Computed values

* Cs₂LiVO₄ in Cmc2₁: G0W0@r2SCAN, before the exciton one-shot GW bandgap before subtracting the exciton binding energy 6.76 eV
* Cs2SrMgH6 in Fm-3m: G0W0@r2SCAN, before the exciton one-shot GW bandgap before subtracting the exciton binding energy 5.39 eV
* Sc(SO4)Br in Pnma: G0W0@r2SCAN, before the exciton one-shot GW bandgap before subtracting the exciton binding energy 6.63 eV